Calculated properties

RbAuS (space group Cmcm) | r²SCAN | ε_inf: 4.16 | lowest optical phonon frequency at Γ: 34 cm^-1 | highest Γ-point phonon frequency including LO–TO splitting: 340 cm^-1